{"formula": "Rb1 S2 Tm1", "sg": "R-3m, #166", "case": "p-type transport", "xc": "r2SCAN + spin-orbit coupling", "highest power factor over relaxation time (300 K) [×10¹⁰ W/(m K² s)]": 7.9, "highest power factor over relaxation time (600 K) [×10¹⁰ W/(m K² s)]": 20, "highest power factor over relaxation time (900 K) [×10¹⁰ W/(m K² s)]": 38}